Calculated properties

Compound  Symmetry  System  Method  Result
Rb3Mn2I2Cl5  I4/mmm  -  HSE06  calculated minimum direct band gap 4.85 eV; calculated band gap with SOC 4.57 eV
cubic RhNaRb$_2$F$_6$  Fm-3m  -  r2SCAN  calculated minimum direct band gap 2.60 eV
monoclinic Cs$_2$Rb$_2$Ge$_4$Nb$_2$O$_{15}$  C2  -  HSE06  calculated minimum direct band gap 4.61 eV
Ba2Ge2Bi  P21/m  -  r2SCAN  calculated minimum direct band gap 0.76 eV
GaCrS3  Pnma  -  HSE06  calculated minimum direct band gap 2.92 eV
Cr2ReO6  P42/mnm  -  HSE06  calculated minimum direct band gap 1.82 eV
trigonal KSO$_3$Cl  P-3m1  -  HSE06  calculated minimum direct band gap 6.00 eV; calculated band gap with SOC 6.00 eV
NbBiBaO₆  P3̄1c  -  HSE06  calculated minimum direct band gap 2.90 eV; calculated band gap with SOC 2.87 eV; calculated lowest direct bandgap including spin-orbit interaction 2.90 eV
hexagonal AuBa$_3$I$_5$  P-6m2  -  HSE06  calculated minimum direct band gap 2.69 eV; calculated band gap with SOC 2.56 eV
orthorhombic Co$_2$N  Pbcn  -  HSE06  calculated minimum direct band gap 0.42 eV
orthorhombic Sn$_4$Ca$_4$Ba$_3$  Immm  -  HSE06  calculated minimum direct band gap 0.47 eV; calculated band gap with SOC 0.33 eV; calculated lowest direct bandgap including spin-orbit interaction 0.42 eV
trigonal W$_4$Sb$_3$As$_3$Se$_8$  P3  spin-unpolarized  HSE06+D3  calculated minimum direct band gap 1.18 eV; density 7.80 g/cm³